Computed values

orthorhombic perovskite FeTiO3 by r²SCAN+U -> B/G ratio 2.24, longitudinal sound velocity 8.33 km s⁻¹, shear wave velocity 4.41 km s⁻¹, mean acoustic wave velocity 4.93 km s⁻¹, Debye temperature TD 677 K, lower limit of lattice thermal conductivity 2.0 W m-1 K-1